- monoclinic H4NO2Sb (P21/c): r2SCAN+rVV10 Vzz(N) 0.92 ×10²¹ V/m², EFG asymmetry parameter η at the N site 0.58, abs(CQ) for N 0.456 MHz, highest N NQR frequency 0.408 MHz, Vzz(Sb) -40.7 ×10²¹ V/m², EFG asymmetry parameter η at the Sb site 0.46